Computed values

* CaZnGeAs2 in #187: r2SCAN+rVV10 volume of the conventional unit cell 248.8 Å³, number of formula units Z 2
* RbHgBrCl2 in #63: r2SCAN+rVV10 volume of the conventional unit cell 623.4 Å³, number of atoms in the cell 20
* Li2HfN2 in #137: r2SCAN volume of the conventional unit cell (10 atoms) 114.5 Å³, volume per atom 11.45 Å³
* monoclinic TlGaSe2: revPBE (remark: it relaxed far from the starting structure) volume of the conventional unit cell (64 atoms) 2070 Å³, volume per atom 32.35 Å³
* PtHf2O6 in Pnnm: r2SCAN volume of the conventional unit cell (18 atoms) 256.5 Å³
* LaLuAg2Cu2Zn6 in #44: SevenNet-l3i5 (machine-learned potential) volume of the conventional unit cell (24 atoms) 428.6 Å³
* UScTc2 in #166: r2SCAN volume of the conventional unit cell (hexagonal axes, Z = 3) 225.6 Å³
* NaLiIn2Se4 in I-4: PBEsol volume of the conventional unit cell (16 atoms) 450.9 Å³
* CsCl-type TaMo: AM05 volume of the conventional unit cell 32.69 Å³, number of formula units Z 1
* NaGaGeO4 in #82: LDA (remark: doubtful: it relaxed to a cell whose proportions differ from the given one's by over 8%) volume of the conventional unit cell 188.6 Å³, number of atoms in the cell 14
* In2AlAsSb2 in Imm2: r2SCAN volume of the conventional unit cell (12 atoms) 368.4 Å³
* FeUO4 in #29: r2SCAN+U volume of the conventional unit cell 306.5 Å³, number of atoms in the cell 24, volume per atom 12.77 Å³
* NaGaAsH in #186: MACE-MPA-0 (machine-learned potential) volume of the conventional unit cell (8 atoms) 152.3 Å³
* ordered CoAlSi0.5Ge0.5 in #74: PBEsol volume of the conventional unit cell 322.9 Å³, number of atoms in the cell 24
* SrZnO2 in #166: vdW-DF volume of the conventional unit cell (hexagonal axes) 239.1 Å³, number of atoms in the cell 12
* Mg2MnNi2Cu in #63: r2SCAN volume of the conventional unit cell 334.6 Å³, number of atoms in the cell 24, volume per atom 13.94 Å³